In the lab, Ag9GaSe6 (phase not stated) shows a formation enthalpy of -413.1 kJ/mol (298 K, EMF). r²SCAN gives low-temperature argyrodite Ag9GaSe6 an enthalpy of formation of -0.24 eV/atom.

r²SCAN-L gives MgGeAsP (space group I2_12_12_1) an enthalpy of formation of -0.36 eV/atom.

r²SCAN predicts that InTiWN2 (space group P-3m1) (treated as non-magnetic) has an enthalpy of formation of -0.90 eV/atom.

r²SCAN+rVV10 gives Ni2CrSe4 (space group P-42m) an enthalpy of formation of -0.32 eV/atom.